First-principles data

DD-RSH-CAM gives an O vacancy defect in Ag<sub>2</sub>Ti<sub>4</sub>O<sub>9</sub> in C2/m (on the 4i (0.48, 0, 0.14) site) a (2+/0) transition level above the valence band of 2.31 eV, a (2+/0) transition level below the conduction band of 1.94 eV and a (0/1-) acceptor level above the valence band of 2.86 eV.

r²SCAN with HSE06 band edges predicts that S vacancy in LaCuOS in P4/nmm (remark: further charges may be stable) has a (2+/0) transition level above the valence band of 0.68 eV, a (2+/0) transition level below the conduction band of 2.21 eV, a (0/2-) transition level above the valence band of 2.52 eV and a (0/2-) transition level below the conduction band of 0.37 eV.